Calculated properties

Within r2SCAN, Ba12Ag6Au [R-3] is found to have a calculated bandgap of 0.00 eV. Nb3SeI3Br4 [P3m1] (absolute temperature 600 K) was studied in r²SCAN+rVV10, where its upper cut-off frequency enclosing 50% of the integrated spectral thermal conductivity κ(ω) for 100 nm grains equals 36 cm-1 and its upper cut-off frequency enclosing 90% of the integrated spectral thermal conductivity κ(ω) for 100 nm grains equals 76 cm-1.